DFT results

hybrid DFT (HSE06) predicts that Co7NiGe4 (space group C2/m) (remark: doubtful: the cell isn't fully relaxed) has a volume of the conventional unit cell (24 atoms) of 283.2 Å³ and a volume per atom of 11.80 Å³.